DFT results

Compound & Space group & System & Theory & Machine-learning force field (MLFF) adsorption energy ΔE$_{ads}$ of N at a geometry relaxed only with the MLFF [eV] & Machine-learning force field (MLFF) adsorption energy ΔE$_{ads}$ of O at a geometry relaxed only with the MLFF [eV] & Adsorption energy of N relative to that of O from a machine-learned potential, on a structure relaxed with that potential rather than DFT [eV] \\
\hline
Mn$_2$Os$_3$Si(010) surface & Immm, No. 71 & slab: large & learned potential, on a structure that it relaxed and DFT didn't & -1.05 & -0.23 & -0.82 \\